Calculated properties

AuPd4RbP2 (I4/mmm)
functional: r²SCAN
volume of the unit cell: 420.3 Å³
number of atoms in the cell: 16

KP3I4 (P21/c)
functional: r²SCAN+rVV10
volume of the unit cell: 1133 Å³
number of formula units Z: 4

MoZn2SiN4 (P6_3/mmc)
functional: r²SCAN
volume of the unit cell (Z = 2): 157.6 Å³

TiC (P-6m2)
functional: SCAN
volume of the unit cell: 21.47 Å³
number of atoms in the cell: 2
volume per atom: 10.74 Å³

EuRuGeSi (P21/m)
functional: r²SCAN
volume of the unit cell (8 atoms): 152.6 Å³

Zr2WC3 (I4/mmm)
functional: GGA-PBE
volume of the unit cell (Z = 2): 143.8 Å³

PdLiNaP2 (Cmcm)
functional: r²SCAN+rVV10
volume of the unit cell: 365.2 Å³
number of atoms in the cell: 20

Pd3SnPo (P-6m2)
functional: r²SCAN
volume of the unit cell (Z = 1): 100.5 Å³

Mo8Ir (I4/mmm)
functional: r²SCAN
volume of the unit cell: 281.0 Å³
number of formula units Z: 2

CoCeB4 (Cmmm)
functional: r²SCAN
volume of the unit cell: 239.8 Å³
number of formula units Z: 4

PbPtHf2 (P4/mmm)
functional: PET-OMat-S (machine-learned potential)
volume of the unit cell (Z = 1): 81.32 Å³

Hg8Ca3Sr (Cm)
functional: r²SCAN
remark: doubtful
volume of the unit cell: 624.5 Å³
number of atoms in the cell: 24

BaGaSiH (R3m)
functional: HSE06+D3
volume of the unit cell (hexagonal axes, Z = 3): 247.7 Å³
volume per atom: 20.64 Å³

In2TeSe (P63mc)
functional: r²SCAN+D4
volume of the unit cell: 265.2 Å³
number of formula units Z: 2

Pd5TiSb (P4/mmm)
functional: SG4
volume of the unit cell: 114.3 Å³
number of formula units Z: 1

Pb2HgO2Cl2 (C2/m)
functional: HSE06+D3
volume of the unit cell (Z = 2): 295.7 Å³

Hg4SSeTe2 (P1)
functional: Stillinger-Weber (force field)
volume of the unit cell: 479.1 Å³
number of atoms in the cell: 16

W2AlLi3O9 (P3c1)
functional: r²SCAN
volume of the unit cell: 289.2 Å³
number of atoms in the cell: 30

GaZnNiSr (R3m)
functional: BEEF-vdW
volume of the unit cell (hexagonal axes, 12 atoms): 264.2 Å³
volume per atom: 22.02 Å³

CrAu5 (Cmmm)
functional: GGA-PBEsol
volume of the unit cell (12 atoms): 202.4 Å³
volume per atom: 16.86 Å³

CrZnF6 (R-3)
functional: r²SCAN+U
volume of the unit cell (hexagonal axes): 286.3 Å³
number of formula units Z: 3

PdRbCsH2 (R3m)
functional: HSE
volume of the unit cell (hexagonal axes): 472.6 Å³
number of formula units Z: 3

AlB2-type VB2 (P6/mmm)
functional: DFT-LDA
volume of the unit cell: 22.55 Å³
number of formula units Z: 1
volume per atom: 7.517 Å³

Be2MgP2 (P-3m1)
functional: SevenNet-0+D3(BJ) (machine-learned potential)
volume of the unit cell: 68.48 Å³
number of atoms in the cell: 5

D019 Co3Mo (P6_3/mmc)
functional: GGA-PBE
volume of the unit cell (Z = 2): 92.10 Å³

Pd4Pt3Fe4Mn (Pmmm)
functional: GGA-PBEsol
remark: not the ground state
volume of the unit cell: 164.8 Å³
number of formula units Z: 1

Sr2ZrO2Se2 (I4/mmm)
functional: mBEEF
volume of the unit cell: 293.7 Å³
number of formula units Z: 2
volume per atom: 20.98 Å³

Nb15PtC8 (Cm)
functional: r²SCAN
volume of the unit cell: 671.0 Å³
number of atoms in the cell: 48

Ir2SrSi2 (I4/mmm)
functional: WC
volume of the unit cell (10 atoms): 175.7 Å³
volume per atom: 17.57 Å³

CuCo3LaC (P6/mmm)
functional: r²SCAN
volume of the unit cell: 151.6 Å³
number of formula units Z: 2
volume per atom: 12.63 Å³

Na2PdCl6 (sodium hexachloropalladate(IV)) (P2_1/c)
functional: r²SCAN+rVV10
volume of the unit cell (Z = 2): 399.8 Å³
volume per atom: 22.21 Å³

HfZrSi2 (P21/m)
functional: GGA-PBE
volume of the unit cell: 139.8 Å³
number of formula units Z: 2